We ran r²SCAN+rVV10 on SrLaTeSe in R3m and found that its wavelength (dip in reflectance) is 530 nm and its reflectance (dip in reflectance) is 12 %. When Ba₂ScTiS₆ in R-3m is calculated with DFT-r2SCAN, the wavelength (dip in reflectance) is 480 nm and the reflectance (dip in reflectance) is 22 %. We ran DFT-r2SCAN on Y3Cu2Al9 in Immm and found that its wavelength (dip in reflectance) is 480 nm and its reflectance (dip in reflectance) is 57 %. When Sr2In3Sn in Cm is calculated with DFT-r2SCAN, the wavelength (dip in reflectance) is 690 nm and the reflectance (dip in reflectance) is 51 %. We ran DFT-r2SCAN on Mg₂ZnGa in Amm2 and found that its wavelength (dip in reflectance) is 570 nm and its reflectance (dip in reflectance) is 73 %. When YAgIn in P6₃/mmc is calculated with DFT-r2SCAN, the wavelength (dip in reflectance) is 470 nm and the reflectance (dip in reflectance) is 36 %. When Ba₂Pt₃CuSn₄ in P-4m2 is calculated with DFT-r2SCAN, the wavelength (dip in reflectance) is 740 nm and the reflectance (dip in reflectance) is 59 %. When CuAgZn₂ in P4/mmm is calculated with DFT-r2SCAN, the wavelength (dip in reflectance) is 440 nm and the reflectance (dip in reflectance) is 51 %. When HfNi₃Pt₄ in I4/mmm is calculated with DFT-r2SCAN, the wavelength (dip in reflectance) is 610 nm and the reflectance (dip in reflectance) is 54 %. When La₄AuTe₂Se in P2/m is calculated with r²SCAN+rVV10, the wavelength (dip in reflectance) is 520 nm and the reflectance (dip in reflectance) is 18 %. We ran r²SCAN+rVV10 on La₄Ni₃Sb₈ in P-4m2 and found that its wavelength (dip in reflectance) is 430 nm and its reflectance (dip in reflectance) is 37 %. When CaPtCuGe₂ in I-4m2 is calculated with DFT-r2SCAN, the wavelength (dip in reflectance) is 510 nm and the reflectance (dip in reflectance) is 31 %.